First-principles data

formula, symmetry, functional, result
In5N2PSbAs, Cm, HSE03, unit-cell volume (20 atoms) 456.2 Å³; volume per atom 22.81 Å³
NbVPt3Zn, I4/mmm, r2SCAN-L, unit-cell volume 361.9 Å³; number of atoms in the cell 24
VSe2, Imma, DFT (PBEsol), unit-cell volume 401.4 Å³; number of atoms in the cell 12; volume per atom 33.45 Å³
PtB, P-3m1, DFT (r2SCAN), unit-cell volume (4 atoms) 47.88 Å³
TlGa3(BO3)4, R-3, DFT (r2SCAN), "unit-cell volume (hexagonal axes, 60 atoms) 555.6 Å³"
NbRuB, P-62m, DFT (PBE), unit-cell volume 111.0 Å³; number of atoms in the cell 9; volume per atom 12.34 Å³
MoSeTe, P6_3mc, r2SCAN+rVV10, unit-cell volume 136.0 Å³; number of atoms in the cell 6
Ti6In2Al2N3, R-3m, DFT (r2SCAN), unit-cell volume (hexagonal axes) 556.1 Å³; number of formula units Z 3
Zr3N4, Fd-3m, DFT-LDA, unit-cell volume (56 atoms) 738.6 Å³; volume per atom 13.19 Å³
In5SbS9, P31m, rev-vdW-DF2, unit-cell volume (15 atoms) 348.9 Å³
Ba6Ca7, R-3m, DFT (r2SCAN), "unit-cell volume (hexagonal axes, 39 atoms) 2176 Å³"
ordered AlAs0.6Sb0.4, I-4m2, PET-OMAD-S+D3(BJ) (machine-learned potential), unit-cell volume (20 atoms) 489.8 Å³; volume per atom 24.49 Å³
Li2Cd2In2Te5Se, P1, MACE-MPA-0 (machine-learned potential), unit-cell volume (12 atoms) 399.8 Å³
MgSnO3, C2/m, MACE-MPA-0 (machine-learned potential), unit-cell volume 246.0 Å³; number of formula units Z 4; volume per atom 12.30 Å³
CuAuSb, P4/nmm, DFT (r2SCAN), unit-cell volume 112.0 Å³; number of atoms in the cell 6
Sc5Ga3, P6_3/mcm, DFT (PBEsol), unit-cell volume 325.8 Å³; number of atoms in the cell 16
LiNiFe2O4, I-4m2, DFT (r2SCAN), unit-cell volume (Z = 2) 144.3 Å³
Ni3RuSb3, Cmcm, r2SCAN+rVV10, unit-cell volume (140 atoms) 2300 Å³
Sr4GeBr4, P-43m, PET-OMat-S (machine-learned potential), unit-cell volume (Z = 1) 377.5 Å³; volume per atom 41.94 Å³
Pt4GeSi3, P21/m, DFT (PBEsol), unit-cell volume 243.6 Å³; number of formula units Z 2
Ru2Ir3ZnAlSi3, C2/m, DFT (r2SCAN), unit-cell volume (40 atoms) 515.6 Å³
C4H9NO4Se, Pc, r2SCAN+D3(BJ), unit-cell volume 367.4 Å³; number of formula units Z 2; volume per atom 9.669 Å³
MoReS2Se2, P3m1, optB88-vdW, unit-cell volume 116.5 Å³; number of formula units Z 1; volume per atom 19.41 Å³
IrMo2O6, P4_2/mnm, SCAN, unit-cell volume (Z = 2) 196.2 Å³
BaNi4O8, R-3m, r2SCAN+U, "unit-cell volume (hexagonal axes, 39 atoms) 532.4 Å³; volume per atom 13.65 Å³"
YScF6, Fm-3m, DFT (r2SCAN), unit-cell volume (32 atoms) 590.9 Å³
TiTaN3, Cmcm, DFT (PBEsol), unit-cell volume (20 atoms) 205.8 Å³
ZrSn3O8, I-42m, rigid-ion Morse (force field), unit-cell volume 274.4 Å³; number of formula units Z 2
MgCd2Se3, P3m1, r2SCAN+D3(BJ)-ATM, unit-cell volume 331.5 Å³; number of atoms in the cell 12
Sn2SbTe, R-3m, r2SCAN+rVV10, "unit-cell volume (hexagonal axes, 96 atoms) 2968 Å³; volume per atom 30.92 Å³"
Ca2CuZn2Sb3, P-3m1, hybrid DFT (HSE06), unit-cell volume 399.5 Å³; number of atoms in the cell 16
Cd2Sb2Te5, P-3m1, DFT-LDA, unit-cell volume (Z = 1) 261.3 Å³